[TM] vanadium gallium fluoride (VGaF6) (R-3, No. 148): magnetic moment = 2.0 μB per formula unit
[r²SCAN] magnesium iron niobium oxide (Mg2FeNb2O8) (C2/c, No. 15) (remark: the magnetic order is undecided): magnetic moment = 4.00 μB per formula unit
[PBE] lanthanum aluminum iron oxide (La4AlFe3O12) (Im-3m, No. 229) (remark: another spin order may be lower): magnetic moment = 9.16 μB per formula unit
[r²SCAN+rVV10] Sb2SiTe5 (P-1, No. 2): magnetic moment = 0.00 μB per formula unit